| Compound | Space group | System | Method | Result |
|---|---|---|---|---|
| CuZn2SbSe4 | I-42m | - | r2SCAN+rVV10 | ΔH$_f$ -0.40 eV/atom |
| BaPa$_2$O$_6$ | P-3m1 | - | r²SCAN | d$_{NN}$(Pa–O) 2.02 Å; d$_{NN}$(Ba–O) 2.65 Å |
| Bi$_2$Se$_3$ | P2$_1$/m | at 300 K | r2SCAN+rVV10 | median phonon mean free path for heat conduction 30 nm; median group velocity of heat-carrying phonons 1.3 km s⁻¹; median τ$_{ph}$ (heat carriers) 20 ps |
| TaVMoRh | F-43m | - | PET-OMat-S (machine-learned potential) | lowest optical-branch frequency at the BZ center (negative for an imaginary mode) 155.7 cm-1 |